Simulation summary

According to optPBE-vdW, Mg5Pt6In in Immm has a volume of the unit cell (Z = 2) of 392.6 Å³.

At the HSE03 level, Pd<sub>5</sub>Pb<sub>7</sub> in I4mm, #107 shows a volume of the unit cell (24 atoms) of 557.5 Å³.

At the GGA-PBEsol level, CdSbS<sub>2</sub>Br in C2/m, #12 shows a volume of the unit cell (20 atoms) of 477.6 Å³.

According to DFT-LDA, NaCdCl3 in Pm-3m has a volume of the unit cell of 129.8 Å³ and a number of atoms in the cell of 5.